Simulation summary

We ran r²SCAN on BaAuIn₂Si (No. 107) and found that its product of resistivity and electron mean free path along the c direction is 55.66 10⁻¹⁶ Ω m².

We ran r2SCAN+U on PmMnO₃ (No. 62) and found that its principal component of the electric field gradient at the manganese site is -0.77 ×10²¹ V/m², its EFG asymmetry parameter η at the Mn site is 0.23, its unsigned quadrupole coupling constant (QCC) of Mn is 6.15 MHz and its highest nuclear quadrupole resonance frequency of manganese is 1.83 MHz.

We ran r²SCAN on lutetium niobate (LuNbO₄) (No. 141) and found that its shear modulus G is 35 GPa and its modulus of elasticity is 97 GPa.

When Rb3Pb2SnCl9 (P-3m1) is calculated with r2SCAN+rVV10, the distance to the convex hull is 87 meV per atom, the energy of cohesion is 3.29 eV per atom, the crystal density is 3.52 g/cm^3 and the DFT+SOC formation energy is -1.650 eV per atom.

When Sn₂SiGe₂ (No. 160) ((0001) in-plane biaxial strain of -1.2%) is calculated with TM, the electronic density of states near the Fermi level (within about 0.2 eV) is 0.124 states/eV per atom.

When HfCl₂F₂ (No. 13) is calculated with r2SCAN+rVV10, the heat of formation is -3.05 eV per atom.

We ran r²SCAN on Ba₂AgCuS₂F₂ (No. 115) and found that its heat of formation is -2.25 eV per atom.

When Al₁₁O₁₅N (No. 1) is calculated with r²SCAN, the distance to the convex hull is 53 meV per atom, the energy of cohesion is 6.35 eV per atom and the crystal density is 3.69 g/cm^3.

When a Cs₂Zn₂STe₂(110) slab (No. 12) (12.4 Å thick) is calculated with HSE, the computed band gap is 2.96 eV.

We ran r2SCAN+rVV10 with HSE06 band edges on the P4₂/mnm TiO₂(110)/I4̄2d CdSiAs₂(101) heterojunction and found that its valence band discontinuity ΔEv (positive if higher in TiO₂) is -2.69 eV and its conduction band discontinuity ΔEc (positive if higher in TiO₂) is -0.77 eV.

We ran r2SCAN+rVV10 on rubidium tetrabromoaurate (RbAuBr₄) (No. 14) and found that its per-atom electron population of the occupied Rb(4p) states is 6.0, its normalized first moment of the occupied Rb 4p projected density of states about the VBM is -9.05 eV, its per-atom electron population of the occupied Au(5d) states is 9.2, its normalized first moment of the occupied Au 5d projected density of states about the VBM is -3.68 eV, its per-atom electron population of the occupied Br(4p) states is 5.4 and its normalized first moment of the occupied Br 4p projected density of states about the VBM is -1.39 eV.

We ran r2SCAN+rVV10 on Tl2BaTcI8 (P-1) and found that its magnetic moment per atom is 0.00 μB/atom.